At the PET-MAD, on structures that it relaxed and DFT didn't level, the (001) surface plane of BaZrN2 in P4/nmm (remark: on (001), O next to Ba, H to N) shows a MLIP energy of adjacent coadsorbed H2O fragments (MLIP-relaxed structures) of -1.97 eV.